intermetallic WRh3 (P6_3/mmc, no. 194)
functional: PET-OMat-S (machine-learned potential)
remark: without LO-TO splitting
highest zone-center phonon frequency: 265 cm⁻¹

MgLaZn2In (I-4m2)
functional: r2SCAN
resistivity times mean free path, ρλ (along c): 15.25 10⁻¹⁶ Ω m²

PuRuAsH2 (Cmcm, no. 63)
functional: r2SCAN
nearest neighbours (Ru–H): 1.72 Å
nearest neighbours (Pu–H): 2.33 Å
nearest neighbours (Ru–As): 2.61 Å

NiSeO3 (C2/m)
functional: r2SCAN+U+rVV10
mean electron effective mass: 1.80 electron masses

LaSI (Pbca, no. 61)
functional: HSE06+D3
volume: 30.3 Å³ per atom

In0.3125Al0.4375Ga0.25As0.1875P0.8125/AlAs0.875P0.125 on GaAs(001)
functional: HSE06 + SOC
hole barrier from the first layer into the second: 0.007 eV
computed first layer's gap: 2.061 eV
computed second layer's gap: 1.974 eV

perovskite HoScO3, for T = 300 K
functional: r2SCAN
frequency below which heat is carried (50%): 58 cm-1
frequency below which heat is carried (90%): 312 cm-1

intermetallic ZrRhCu (Cmcm, no. 63)
functional: r2SCAN
bulk modulus: 168 GPa

FeSb2O6 (P4_2/mnm, no. 136), neutral missing Fe atom (V_Fe), calculated in a cell of 36 atoms
functional: r2SCAN+rVV10
density of states within about 0.4 eV of the Fermi level: 0.119 states/eV per atom
spin polarisation near the Fermi level: -96.26 %
net spin moment of the cell: 14.01 μB
largest spin moment on one atom: 3.979 μB

Cmcm InPO4(001) on P-43m Cu3TaS4(110)
functional: r2SCAN+rVV10
shortest distance across: 1.86 Å
interface dipole: -0.82 eV

yttrium nickel platinum carbide (Y2NiPtC) (P4/mmm, no. 123)
functional: MACE-MPA-0 (machine-learned potential)
lowest optical phonon at the zone centre (negative if imaginary): 41.65 cm⁻¹

I4/mmm Pt2Si(112) on P-4m2 Ga2AsP(100) [zincblende (110)]
functional: r2SCAN+rVV10
shortest distance across: 2.34 Å
interface dipole: 0.80 eV